First-principles data

BEEF-vdW predicts that Ca₆Cu₂AuBi₃ [Immm] has a volume of the unit cell of 677.4 Å³ and a number of formula units Z of 2. SevenNet-0 (machine-learned potential) gives SnSiO₄ [P6₃] a volume of the unit cell of 241.4 Å³, a number of formula units Z of 2 and a volume per atom of 20.12 Å³. r2SCANh gives In₂₆IrN₂₇ [F4̄3m] a volume of the unit cell of 3337 Å³ and a number of formula units Z of 4. r²SCAN predicts that Mn₃Co₄Si [Im3̄m] has a volume of the unit cell of 179.2 Å³ and a number of formula units Z of 2. MS-PBEl predicts that cubic CsCdCl3 [Pm-3m] has a volume of the unit cell (Z = 1) of 153.8 Å³. r²SCAN gives YTi₂O₅F [Cm] a volume of the unit cell (Z = 2) of 223.7 Å³. r²SCAN predicts that CsNdHgSe₃ [Cmcm] has a volume of the unit cell (Z = 4) of 799.7 Å³. MACE-MPA-0 (machine-learned potential) gives Ti2Nb5 [R-3m] a volume of the unit cell (hexagonal axes) of 375.6 Å³ and a number of formula units Z of 3. GGA-PBEsol predicts that Ti₂TaNi [P4/mmm] (remark: doubtful: it relaxed to a cell whose proportions differ from the given one's by over 8%) has a volume of the unit cell of 60.30 Å³ and a number of atoms in the cell of 4. r²SCAN gives YPdAuAg [I-4m2] a volume of the unit cell of 150.6 Å³, a number of formula units Z of 2 and a volume per atom of 18.82 Å³. GGA-PBEsol predicts that rock-salt SiC [Fm-3m] has a volume of the unit cell of 66.40 Å³ and a number of atoms in the cell of 8. mBEEF predicts that LiYTe₂ [I4₁/amd] has a volume of the unit cell of 467.1 Å³ and a number of formula units Z of 4. r²SCAN predicts that Sc₃Pt₄Si₄ [Immm] has a volume of the unit cell of 370.7 Å³ and a number of atoms in the cell of 22. PET-OMAD-S+D3(BJ) (machine-learned potential) predicts that Cd₂AsCl [P3m1] has a volume of the unit cell of 109.3 Å³ and a number of formula units Z of 1. MACE-MPA-0 (machine-learned potential) predicts that Ag2BiGaO4 [P-3m1] has a volume of the unit cell of 124.0 Å³ and a number of atoms in the cell of 8. rev-vdW-DF2 predicts that CdGa₂I₈ [P3̄] has a volume of the unit cell of 471.4 Å³ and a number of formula units Z of 1. r2SCAN+D3(BJ) predicts that PuOI [P4/nmm] has a volume of the unit cell of 146.6 Å³ and a number of formula units Z of 2. LDA predicts that gallium(II) sulfide [R3m] has a volume of the unit cell (hexagonal axes) of 248.7 Å³ and a number of formula units Z of 6. CHGNet 0.3.0 (machine-learned potential) predicts that CdAg₃ [P6₃/mmc] has a volume of the unit cell of 149.5 Å³ and a number of formula units Z of 2. r2SCAN+rVV10 gives dilithium naphthalenedicarboxylate [P2₁/c] a volume of the unit cell of 447.4 Å³ and a number of formula units Z of 2. r²SCAN predicts that Cu₃NiPd₂O₆ [Pmmm] has a volume of the unit cell of 134.5 Å³ and a number of atoms in the cell of 12. r²SCAN gives Ni₂₄Ru₃OsZn₄ [Pm3̄m] a volume of the unit cell of 361.6 Å³ and a number of atoms in the cell of 32. HSE06 gives Cs2Li4PSb [Pmm2] a volume of the unit cell of 227.0 Å³, a number of formula units Z of 1 and a volume per atom of 28.37 Å³. SevenNet-l3i5 (machine-learned potential) gives HfCuSn [P6̄m2] a volume of the unit cell of 114.3 Å³, a number of formula units Z of 2 and a volume per atom of 19.05 Å³.